Calculated properties

When orthorhombic Sc₃RhGaAl₂Ge₂ in No. 38 is calculated with r2SCAN, the formation energy from the elements is -0.91 eV atom⁻¹.
When hexagonal Mg₃BAsO₃ in No. 194 is calculated with r2SCAN, the formation energy from the elements is -2.08 eV atom⁻¹.
When rhombohedral TiTaAuC in No. 160 is calculated with LDA (remark: doubtful: it includes the strain energy of another functional's geometry), the formation energy from the elements is -0.61 eV atom⁻¹.
We ran PBEsol on Ni6CuZnN2 in Pm-3m and found that its formation energy from the elements is -0.14 eV atom⁻¹.
When Hf2Nb2Ge2C3 in P-3m1 is calculated with r2SCAN, the formation energy from the elements is -0.65 eV atom⁻¹.
When monoclinic RbLiMoO₄ in No. 9 is calculated with r²SCAN+rVV10, the formation energy from the elements is -2.32 eV atom⁻¹.
When orthorhombic La₂NiRhGe₆ in No. 38 is calculated with r2SCAN, the formation energy from the elements is -0.72 eV atom⁻¹.
We ran HSE06 on trigonal B₂OS₂ in No. 164 and found that its formation energy from the elements is -1.10 eV atom⁻¹.
When cubic RhSbS in No. 198 is calculated with HSE06, the formation energy from the elements is -0.80 eV atom⁻¹.
We ran rVV10 on monoclinic RbBa₂P₅O₁₅ in No. 7 and found that its formation energy from the elements is -2.54 eV atom⁻¹.
When C14H10F2O4S2 in P-1 is calculated with r²SCAN+rVV10, the formation energy from the elements is -0.28 eV atom⁻¹.
We ran r²SCAN+U+rVV10 on trigonal TlMnCrCl₆ in No. 149 and found that its formation energy from the elements is -1.42 eV atom⁻¹.